Simulation summary

r²SCAN+rVV10 predicts that tetragonal Ba5 O1 S1 Sb2 [P4/mmm, #123] has an unsigned quadrupole coupling constant (QCC) of O of 3.43 MHz, a highest-frequency O NQR line of 1.03 MHz, a V$_{zz}$(S) of -5.65 ×10²¹ V/m², a η$_{Q}$(S) of 0.00, an unsigned quadrupole coupling constant (QCC) of S of 9.48 MHz and a highest-frequency S NQR line of 4.74 MHz.

r²SCAN gives tetragonal Mg2 Rh5 Si2 Zn1 [P4/mbm, #127] an unsigned quadrupole coupling constant (QCC) of Zn of 2.72 MHz, a highest-frequency Zn NQR line of 0.816 MHz, a V$_{zz}$(Si) of 1.36 ×10²¹ V/m² and a η$_{Q}$(Si) of 0.62.

r²SCAN predicts that V2CrNiIr2Al2 [P-4m2] has an unsigned quadrupole coupling constant (QCC) of Cr of 1.10 MHz, a highest-frequency Cr NQR line of 0.548 MHz, a V$_{zz}$(Ni) of -3.86 ×10²¹ V/m², a η$_{Q}$(Ni) of 0.00, an unsigned quadrupole coupling constant (QCC) of Ni of 15.1 MHz and a highest-frequency Ni NQR line of 7.57 MHz.

r²SCAN+rVV10 predicts that monoclinic C$_{6}$H$_{4}$ClIO$_{2}$S [P2$_{1}$/c, #14] has an unsigned quadrupole coupling constant (QCC) of I of 1976 MHz, a highest-frequency I NQR line of 590 MHz, a V$_{zz}$(Cl) of 33.0 ×10²¹ V/m², a η$_{Q}$(Cl) of 0.11, an unsigned quadrupole coupling constant (QCC) of Cl of 65.1 MHz and a highest-frequency Cl NQR line of 32.6 MHz.

r²SCAN predicts that tetragonal Al1 Fe5 Ga2 [I4/mmm, #139] has an unsigned quadrupole coupling constant (QCC) of Al of 5.50 MHz and a highest-frequency Al NQR line of 1.65 MHz.

r²SCAN predicts that tetragonal Co1 Ni2 Ti1 [I4/mmm, #139] has an unsigned quadrupole coupling constant (QCC) of Co of 68.9 MHz, a highest-frequency Co NQR line of 14.8 MHz, a V$_{zz}$(Ni) of -0.22 ×10²¹ V/m², a η$_{Q}$(Ni) of 0.00, an unsigned quadrupole coupling constant (QCC) of Ni of 0.850 MHz and a highest-frequency Ni NQR line of 0.425 MHz.

r²SCAN predicts that tetragonal Pd1 Sb4 Si2 Ti8 [I$\bar{4}$2m, #121] has an unsigned quadrupole coupling constant (QCC) of Sb of 84.3 MHz and a highest-frequency Sb NQR line of 22.7 MHz.

r²SCAN+U gives monoclinic Cu1 O6 Pt1 Sb1 [C2/c, #15] an unsigned quadrupole coupling constant (QCC) of Sb of 112 MHz and a highest-frequency Sb NQR line of 33.5 MHz.

r²SCAN+rVV10 gives orthorhombic Bi1 Ga1 La2 [Cmcm, #63] an unsigned quadrupole coupling constant (QCC) of Bi of 1.84 MHz and a highest-frequency Bi NQR line of 0.296 MHz.

r²SCAN+rVV10 gives triclinic C$_{28}$H$_{32}$Cl$_{2}$MnN$_{8}$O$_{2}$ [P$\bar{1}$, #2] an unsigned quadrupole coupling constant (QCC) of O of 8.41 MHz, a highest-frequency O NQR line of 2.35 MHz, a V$_{zz}$(Cl) of 2.42 ×10²¹ V/m², a η$_{Q}$(Cl) of 0.35, an unsigned quadrupole coupling constant (QCC) of Cl of 4.79 MHz and a highest-frequency Cl NQR line of 2.44 MHz.

r²SCAN+rVV10 predicts that triclinic C$_{36}$H$_{28}$N$_{2}$NiO$_{2}$ [P$\bar{1}$, #2] has an unsigned quadrupole coupling constant (QCC) of Ni of 60.8 MHz, a highest-frequency Ni NQR line of 31.7 MHz, a V$_{zz}$(O) of 11.9 ×10²¹ V/m², a η$_{Q}$(O) of 0.50, an unsigned quadrupole coupling constant (QCC) of O of 7.35 MHz and a highest-frequency O NQR line of 2.11 MHz.

r²SCAN+rVV10 predicts that orthorhombic Cu1 K2 Nb1 S4 [Fddd, #70] has an unsigned quadrupole coupling constant (QCC) of Cu of 9.73 MHz, a highest-frequency Cu NQR line of 4.94 MHz, a V$_{zz}$(Nb) of -6.80 ×10²¹ V/m², a η$_{Q}$(Nb) of 0.22, an unsigned quadrupole coupling constant (QCC) of Nb of 52.6 MHz and a highest-frequency Nb NQR line of 8.73 MHz.